formula & symmetry & functional & cell volume per atom [Å^3/atom] \\
\hline
rhombohedral Rb2Pu3ZrO12 & R-3, no. 148 & r2SCAN+U & 18 \\